Calculated properties

When tetragonal YBi$_{2}$O$_{4}$Cl (#123) (temp. 300 K) is calculated with r2SCAN, the cubic anharmonicity of the forces at classical thermal amplitudes as a percentage of the harmonic term is 15, the % of heat-carrying phonon scattering from 4ph processes is 9 and the off-diagonal contribution to lattice thermal conductivity in percent is 4.

When Cu4O3 (I41/amd) (at 300 K) is calculated with r2SCAN, the cubic anharmonicity of the forces at classical thermal amplitudes as a percentage of the harmonic term is 20, the % of heat-carrying phonon scattering from 4ph processes is 14 and the off-diagonal contribution to lattice thermal conductivity in percent is 2.